DFT results

Task: estimate the r2SCAN with independent particles and HSE06's gap, at long wavelengths result for tetragonal Sr₂CaZnGaAsO₄ [#129] (gap: HSE06, wavelength: 589, thickness: 500).
Answer: static refractive index in the independent-particle approximation 2.36 and Δn(ω→0) in the IPA 0.027

Task: estimate the r2SCAN with independent particles and HSE06's gap, at long wavelengths result for orthorhombic MgZn₂O₃ [#36] (gap: HSE06, wavelength: 589, thickness: 500).
Answer: static refractive index in the independent-particle approximation 1.82 and Δn(ω→0) in the IPA 0.011